DFT results

formula; symmetry; case; theory; remark; result
CuAg2PO4; P1; holes; r2SCAN with spin–orbit coupling; The undoped crystal's own electrons and holes change the coefficient by 10 μV/K or more up to 10¹⁹ per cm³ at 600 K and up to 10²⁰ at 900 K, and the second set's often at heavier doping and lower temperature too. Those values, of which some even have their sign reversed, hang on the gap, and on giving electrons and holes the same relaxation time. r2SCAN usually makes a gap too narrow. HSE06 gives these bands a gap of 1.60 eV; "Seebeck coefficient at 600 K (doping 1e+18 per cm³) 243 μV/K; Seebeck coefficient at 600 K (doping 1e+19 per cm³) 552 μV/K; Seebeck coefficient at 600 K (doping 1e+20 per cm³) 364 μV/K; Seebeck coefficient at 600 K (doping 1e+21 per cm³) 176 μV/K"
half-Heusler NiScSb; F-43m; n-type carriers; r2SCAN with spin–orbit coupling; The undoped crystal's own electrons and holes change the coefficient by 10 μV/K or more up to 10¹⁸ per cm³ at 300 K, up to 10¹⁹ at 600 K and up to 10²⁰ at 900 K, and the second set's often at heavier doping and lower temperature too. Those values, of which some even have their sign reversed, hang on the gap, and on giving electrons and holes the same relaxation time. HSE06 gives these bands a gap of 0.35 eV; "Seebeck coefficient at 600 K (doping 1e+18 per cm³) 17 μV/K; Seebeck coefficient at 600 K (doping 1e+19 per cm³) -228 μV/K; Seebeck coefficient at 600 K (doping 1e+20 per cm³) -295 μV/K; Seebeck coefficient at 600 K (doping 1e+21 per cm³) -120 μV/K"
KTlO2; R-3m; holes; HSE06 with spin–orbit coupling; -; "Seebeck coefficient at 600 K (doping 1e+18 per cm³) 849 μV/K; Seebeck coefficient at 600 K (doping 1e+19 per cm³) 651 μV/K; Seebeck coefficient at 600 K (doping 1e+20 per cm³) 453 μV/K; Seebeck coefficient at 600 K (doping 1e+21 per cm³) 259 μV/K"
α-LiBNH5; -; holes; r2SCAN with spin–orbit coupling; -; "Seebeck coefficient at 600 K (doping 1e+18 per cm³) 782 μV/K; Seebeck coefficient at 600 K (doping 1e+19 per cm³) 583 μV/K; Seebeck coefficient at 600 K (doping 1e+20 per cm³) 385 μV/K; Seebeck coefficient at 600 K (doping 1e+21 per cm³) 188 μV/K"
AgY3O6; P-1; n-type carriers; r2SCAN with spin–orbit coupling; The undoped crystal's own electrons and holes change the coefficient by 10 μV/K or more up to 10¹⁸ per cm³ at 900 K, and the second set's often at heavier doping and lower temperature too. Those values hang on the gap, and on giving electrons and holes the same relaxation time. r2SCAN usually makes a gap too narrow. HSE06 gives these bands a gap of 2.47 eV; "Seebeck coefficient at 600 K (doping 1e+18 per cm³) -686 μV/K; Seebeck coefficient at 600 K (doping 1e+19 per cm³) -488 μV/K; Seebeck coefficient at 600 K (doping 1e+20 per cm³) -292 μV/K; Seebeck coefficient at 600 K (doping 1e+21 per cm³) -119 μV/K"
Al6Ca4O12S; I-43m; holes; HSE06 with spin–orbit coupling; The holes are so heavy that they may hop rather than move in bands, which the calculation assumes; "Seebeck coefficient at 600 K (doping 1e+18 per cm³) 823 μV/K; Seebeck coefficient at 600 K (doping 1e+19 per cm³) 624 μV/K; Seebeck coefficient at 600 K (doping 1e+20 per cm³) 425 μV/K; Seebeck coefficient at 600 K (doping 1e+21 per cm³) 222 μV/K"
CdCu2SiSeS3; Cm; holes; r2SCAN with spin–orbit coupling; The undoped crystal's own electrons and holes change the coefficient by 10 μV/K or more up to 10¹⁸ per cm³ at 900 K, and the second set's often at heavier doping and lower temperature too. Those values hang on the gap, and on giving electrons and holes the same relaxation time. r2SCAN usually makes a gap too narrow. HSE06 gives these bands a gap of 2.08 eV; "Seebeck coefficient at 600 K (doping 1e+18 per cm³) 757 μV/K; Seebeck coefficient at 600 K (doping 1e+19 per cm³) 559 μV/K; Seebeck coefficient at 600 K (doping 1e+20 per cm³) 364 μV/K; Seebeck coefficient at 600 K (doping 1e+21 per cm³) 185 μV/K"
BaAu2Se2; I41/amd; electrons; HSE06 with spin–orbit coupling; -; "Seebeck coefficient at 600 K (doping 1e+18 per cm³) -540 μV/K; Seebeck coefficient at 600 K (doping 1e+19 per cm³) -343 μV/K; Seebeck coefficient at 600 K (doping 1e+20 per cm³) -159 μV/K; Seebeck coefficient at 600 K (doping 1e+21 per cm³) -49 μV/K"
Ag3SO4F; P-43m; holes; HSE06 with spin–orbit coupling; -; "Seebeck coefficient at 600 K (doping 1e+18 per cm³) 736 μV/K; Seebeck coefficient at 600 K (doping 1e+19 per cm³) 538 μV/K; Seebeck coefficient at 600 K (doping 1e+20 per cm³) 342 μV/K; Seebeck coefficient at 600 K (doping 1e+21 per cm³) 171 μV/K"
CdInSbS; R3m; electrons; HSE06 with spin–orbit coupling; -; "Seebeck coefficient at 600 K (doping 1e+18 per cm³) -17 μV/K; Seebeck coefficient at 600 K (doping 1e+19 per cm³) -110 μV/K; Seebeck coefficient at 600 K (doping 1e+20 per cm³) -53 μV/K"
Mg4B6O13; I-43m; holes; r2SCAN with spin–orbit coupling; The holes are so heavy that they may hop rather than move in bands, which the calculation assumes; "Seebeck coefficient at 600 K (doping 1e+18 per cm³) 865 μV/K; Seebeck coefficient at 600 K (doping 1e+19 per cm³) 666 μV/K; Seebeck coefficient at 600 K (doping 1e+20 per cm³) 468 μV/K; Seebeck coefficient at 600 K (doping 1e+21 per cm³) 268 μV/K"
GaYBaS4; P2_1/m; n-type carriers; HSE06 with spin–orbit coupling; -; "Seebeck coefficient at 600 K (doping 1e+18 per cm³) -520 μV/K; Seebeck coefficient at 600 K (doping 1e+19 per cm³) -324 μV/K; Seebeck coefficient at 600 K (doping 1e+20 per cm³) -144 μV/K"
B1 YP; -; holes; HSE06 with spin–orbit coupling; -; "Seebeck coefficient at 600 K (doping 1e+18 per cm³) -16 μV/K; Seebeck coefficient at 600 K (doping 1e+19 per cm³) -15 μV/K; Seebeck coefficient at 600 K (doping 1e+20 per cm³) -5 μV/K; Seebeck coefficient at 600 K (doping 1e+21 per cm³) 36 μV/K"
Zr2BaLiF11; I4/m; holes; HSE06 with spin–orbit coupling; The holes are so heavy that they may hop rather than move in bands, which the calculation assumes; "Seebeck coefficient at 600 K (doping 1e+18 per cm³) 781 μV/K; Seebeck coefficient at 600 K (doping 1e+19 per cm³) 583 μV/K; Seebeck coefficient at 600 K (doping 1e+20 per cm³) 384 μV/K; Seebeck coefficient at 600 K (doping 1e+21 per cm³) 184 μV/K"
In2(C2O4)(SeO3)2·4H2O; P-1; holes; HSE06 with spin–orbit coupling; -; "Seebeck coefficient at 600 K (doping 1e+18 per cm³) 710 μV/K; Seebeck coefficient at 600 K (doping 1e+19 per cm³) 512 μV/K; Seebeck coefficient at 600 K (doping 1e+20 per cm³) 314 μV/K; Seebeck coefficient at 600 K (doping 1e+21 per cm³) 123 μV/K"
Ge2Sb2S5; P-3m1; holes; HSE06 with spin–orbit coupling; -; "Seebeck coefficient at 600 K (doping 1e+18 per cm³) -51 μV/K; Seebeck coefficient at 600 K (doping 1e+19 per cm³) -41 μV/K; Seebeck coefficient at 600 K (doping 1e+20 per cm³) 42 μV/K; Seebeck coefficient at 600 K (doping 1e+21 per cm³) 38 μV/K"